Calculated properties

compound; symmetry; system; method; remark; result
Ba2MgPt4Sn3; P-4m2; -; DFT-r2SCAN; -; "quadrupole coupling size (Mg) 6.04 MHz; highest NQR line (Mg) 1.81 MHz"
CrVF₆; #148; -; PET-OMat-S (machine-learned potential); without LO-TO splitting; highest zone-center phonon frequency 589 cm-1
calcium titanium sulfide (CaTiS₃); #62; -; HSE06 + spin-orbit coupling; -; "undoped conductivity over relaxation time (600 K) 0.00050 ×10¹⁸ per Ω m s; undoped conductivity over relaxation time (900 K) 0.024 ×10¹⁸ per Ω m s"
AgCuAl₂Te₄; #82; hole carriers; HSE06 + spin-orbit coupling; -; "Seebeck coefficient at 300 K (doping 1e+18 per cm³) 456 μV/K; Seebeck coefficient at 300 K (doping 1e+19 per cm³) 268 μV/K; Seebeck coefficient at 300 K (doping 1e+20 per cm³) 113 μV/K; Seebeck coefficient at 300 K (doping 1e+21 per cm³) 37 μV/K"
Sr₃CaPtO₆; #167; at 600 K; DFT-r2SCAN; -; "frequency below which heat is carried in 100 nm grains (50%) 79 cm-1; frequency below which heat is carried in 100 nm grains (90%) 199 cm-1"
SrIn₂; #194; -; DFT-r2SCAN; -; highest phonon energy 20 meV
(001) HoCoGe₂ surface; #63; 4.1 Å film; N12; -; work function 3.23 eV
K₂Ga₂Se₃; #12; -; r2SCAN+rVV10; -; volume 27.5 Å³/atom
Co3Si; I4/mcm; -; DFT-r2SCAN; -; "electrons per atom (filled shells, Co 3d) 7.9; band centre from the Fermi level (filled shells, Co 3d) -2.31 eV; electrons per atom (filled shells, Si 3p) 3.0; band centre from the Fermi level (filled shells, Si 3p) -4.93 eV"
Cs₂RbOCl; #63; -; r2SCAN+rVV10; -; "electrons per atom (filled shells, Cl 3p) 5.8; band centre from the valence band top (filled shells, Cl 3p) -3.86 eV"
Cs5LiSbAs; R3m; -; DFT-PBEsol; -; calculated band gap 0.73 eV
Sc₃Mg₃Pt₂; #189; -; DFT-r2SCAN; -; "unscreened plasma energy of free electrons 3.56 eV; least unscreened plasma energy over polarisations 3.30 eV; lowest plasmon 12.28 eV; plasmonic quality −ε1/ε2 at 633 nm 0.62; sunlight absorbed by an opaque piece 36 %; daylight through a 10 nm film 30 %"
Mg₂Cd₂ZnSe₅; #119; -; DFT-r2SCAN; -; "lowest optical phonon at the zone centre (negative if imaginary) 37.44 cm⁻¹; mean lattice thermal conductivity at 300 K 5.457 W/(m K); lattice thermal conductivity across the c axis at 300 K 6.325 W/(m K); mean lattice thermal conductivity at 300 K with a single isotope of each element 5.632 W/(m K)"
WN(101̄2) (P6̄m2)/BaTiO₃(100) (P4mm) stack; -; -; r2SCAN+rVV10; -; "shortest distance across 1.91 Å; interface dipole -0.02 eV"
LaOBr on MoSTe; -; -; r2SCAN+rVV10; -; "binding energy 12.9 meV/Å²; spacing 3.70 Å; interface dipole -0.0684 eV"
Ti₂TeS₆; #12; -; r2SCAN + spin-orbit coupling; -; "valence spin splitting 0.00 meV; valence spin splitting coefficient α 0.00 eV Å; conduction spin splitting 0.00 meV; conduction spin splitting coefficient α 0.00 eV Å"
CuCoBr4; I-4; -; r2SCAN+U+rVV10; -; "quadrupole coupling size (Co) 36.7 MHz; highest NQR line (Co) 7.86 MHz; field gradient Vzz (Br) -24.2 ×10²¹ V/m²; field gradient's asymmetry (Br) 0.90; quadrupole coupling size (Br) 181 MHz; highest NQR line (Br) 102 MHz"
CaIn2Te4; I422; -3% biaxial strain in the (001) plane; DFT-r2SCAN; doubtful; mean electron effective mass 0.25 m_e
BaPbZnO2Br2; Cm; -; DFT-r2SCAN; -; calculated smallest direct gap 3.326 eV
LaAgZn₂; #225; -; rSCAN; -; "density of states within about 0.2 eV of the Fermi level 0.400 states/eV per atom; mean Fermi velocity 4.899 10⁵ m/s"
Ba₅CaMg₄; #123; -; DFT-r2SCAN; metallic, and in good metals electrons carry most of the heat; "bulk over shear modulus 1.48; longitudinal sound speed 3.06 km/s; transverse sound speed 1.83 km/s; mean sound speed 2.02 km/s; Debye temperature 170 K; minimum lattice thermal conductivity 0.30 W/(m K)"
PrCo₁₂B₆; #166; -; DFT-r2SCAN; -; "shear modulus 122 GPa; Young's modulus 307 GPa"
NbPt₉In₂; #123; -; DFT-r2SCAN; -; formation energy -0.57 eV/atom
Cs₂SrYbAs₂; #115; -; r2SCAN+rVV10; -; volume 38.0 Å³/atom
diamond cubic Si; Fd-3m; B on Si's site next to interstitial F; DFT-HSE06; -; net spin moment (charge 0) 0 μB
chromium(III) sulfide (Cr₂S₃); #167; -; DFT-r2SCAN; -; "hole mass (in the ab plane) 1.2 m_e; hole mass (along c) 0.70 m_e"
BaIr₂GaGe; #107; -; DFT-r2SCAN; -; "reflectance (450 nm) 41 %; reflectance (550 nm) 42 %; reflectance (633 nm) 45 %; reflectance (650 nm) 47 %"
Mn₂Ni₃P; #166; -; DFT-r2SCAN; -; "colour CIELAB (L*) 80; colour CIELAB (a*) -4; colour CIELAB (b*) 4; colour CIELAB (C*) 5"
MgZn4SSe4; R3m; on the lattice of CdZn4SSe4; DFT-HSE06; -; calculated smallest direct gap 2.512 eV
Sc₂MgPd₄Ga; #123; -; DFT-r2SCAN; -; "mean Bader charge (Sc) 1.63 e; mean Bader charge (Mg) 1.56 e; mean Bader charge (Pd) -1.26 e; mean Bader charge (Ga) 0.22 e"
CaPtO₃; #186; -; DFT-PBEsol; -; "lowest optical phonon at the zone centre (negative if imaginary) -186.7 cm⁻¹; mean electronic relative permittivity 4.848; long-wavelength refractive index (mean over directions) 2.202"
Sr₂PtIn; #38; -; DFT-r2SCAN; -; "width of hyperbolic range 0.00 eV; mean interband ε2 from 800 to 2500 nm 27"